Calculated properties

Task: estimate the r2SCAN result for Ba2RhPd3In4 (space group P-4m2).
Answer: principal component of the electric field gradient at the barium site 1.43 ×10²¹ V/m², (Vxx − Vyy)/Vzz at the Ba site 0.30, Ba quadrupolar coupling magnitude 8.18 MHz, frequency of the uppermost Ba NQR line 4.15 MHz, principal component of the electric field gradient at the rhodium site 0.86 ×10²¹ V/m² and (Vxx − Vyy)/Vzz at the Rh site 0.00

Q: What does r2SCAN give for YMnRu (space group Imma, #74)?
A: The principal component of the electric field gradient at the yttrium site is -0.75 ×10²¹ V/m², the (Vxx − Vyy)/Vzz at the Y site is 0.17, the principal component of the electric field gradient at the manganese site is -5.50 ×10²¹ V/m², the (Vxx − Vyy)/Vzz at the Mn site is 0.40, the Mn quadrupolar coupling magnitude is 43.9 MHz and the frequency of the uppermost Mn NQR line is 12.8 MHz.

Task: estimate the r2SCAN result for Nb2V3Ga (space group P6_3/mmc, #194).
Answer: principal component of the electric field gradient at the niobium site -3.04 ×10²¹ V/m², (Vxx − Vyy)/Vzz at the Nb site 0.00, Nb quadrupolar coupling magnitude 23.5 MHz, frequency of the uppermost Nb NQR line 3.92 MHz, principal component of the electric field gradient at the vanadium site 2.82 ×10²¹ V/m² and (Vxx − Vyy)/Vzz at the V site 0.11

Q: What does r2SCAN give for Tb2Ti2O5S2 (space group I4/mmm, #139)?
A: The principal component of the electric field gradient at the titanium site is 2.79 ×10²¹ V/m², the (Vxx − Vyy)/Vzz at the Ti site is 0.00, the Ti quadrupolar coupling magnitude is 16.7 MHz, the frequency of the uppermost Ti NQR line is 3.57 MHz, the principal component of the electric field gradient at the sulfur site is 0.87 ×10²¹ V/m² and the (Vxx − Vyy)/Vzz at the S site is 0.00.

Task: estimate the r2SCAN result for SrZnAsH (space group P4/nmm, #129).
Answer: principal component of the electric field gradient at the strontium site 2.47 ×10²¹ V/m², (Vxx − Vyy)/Vzz at the Sr site 0.00, Sr quadrupolar coupling magnitude 18.2 MHz, frequency of the uppermost Sr NQR line 3.04 MHz, principal component of the electric field gradient at the zinc site -0.83 ×10²¹ V/m² and (Vxx − Vyy)/Vzz at the Zn site 0.00

Q: What does r2SCAN give for Sc3Co2NiSn3 (space group P-62m, #189)?
A: The principal component of the electric field gradient at the scandium site is 1.80 ×10²¹ V/m², the (Vxx − Vyy)/Vzz at the Sc site is 0.18, the Sc quadrupolar coupling magnitude is 9.57 MHz, the frequency of the uppermost Sc NQR line is 2.04 MHz, the principal component of the electric field gradient at the cobalt site is 8.34 ×10²¹ V/m² and the (Vxx − Vyy)/Vzz at the Co site is 0.00.

Q: What does r2SCAN give for Cr9FeB6 (space group I4/m, #87)?
A: The principal component of the electric field gradient at the iron site is 3.86 ×10²¹ V/m² and the (Vxx − Vyy)/Vzz at the Fe site is 0.00.

Q: What does r²SCAN+rVV10 give for TlPb2LaBr8 (space group P2/m, #10)?
A: The principal component of the electric field gradient at the thallium site is 3.65 ×10²¹ V/m², the (Vxx − Vyy)/Vzz at the Tl site is 0.65, the principal component of the electric field gradient at the lead site is -8.10 ×10²¹ V/m², the (Vxx − Vyy)/Vzz at the Pb site is 0.57, the principal component of the electric field gradient at the lanthanum site is 3.05 ×10²¹ V/m² and the (Vxx − Vyy)/Vzz at the La site is 0.69.

Q: What does r2SCAN give for NbCrFe (space group Imma, #74)?
A: The principal component of the electric field gradient at the niobium site is -0.96 ×10²¹ V/m², the (Vxx − Vyy)/Vzz at the Nb site is 0.46, the Nb quadrupolar coupling magnitude is 7.44 MHz, the frequency of the uppermost Nb NQR line is 1.22 MHz, the principal component of the electric field gradient at the chromium site is -2.34 ×10²¹ V/m² and the (Vxx − Vyy)/Vzz at the Cr site is 0.20.

Q: What does r2SCAN give for ScHf2AuN (space group P4/mmm, #123)?
A: The principal component of the electric field gradient at the nitrogen site is 0.25 ×10²¹ V/m², the (Vxx − Vyy)/Vzz at the N site is 0.00, the N quadrupolar coupling magnitude is 0.126 MHz and the frequency of the uppermost N NQR line is 0.094 MHz.

Q: What does r2SCAN give for Ca3Cu4Zn2 (space group C2/m)?
A: The principal component of the electric field gradient at the zinc site is 6.85 ×10²¹ V/m², the (Vxx − Vyy)/Vzz at the Zn site is 0.25, the Zn quadrupolar coupling magnitude is 20.2 MHz and the frequency of the uppermost Zn NQR line is 5.99 MHz.

Task: estimate the r2SCAN result for TiAl3-type HfGa3.
Answer: principal component of the electric field gradient at the hafnium site -3.98 ×10²¹ V/m², (Vxx − Vyy)/Vzz at the Hf site 0.00, Hf quadrupolar coupling magnitude 324 MHz and frequency of the uppermost Hf NQR line 69.4 MHz